r2SCAN+rVV10 predicts that the 155Gd Mössbauer spectrum of K2TlGdI6 (space group C2) has a Gd isomer shift relative to the SmPd3 source of 0.54 mm/s, an electric quadrupole interaction parameter eQV_zz for gadolinium of 0.41 mm/s, a gadolinium electric field gradient (V_zz) of 0.94 ×10²¹ V/m² and a η of the EFG at Gd of 0.39.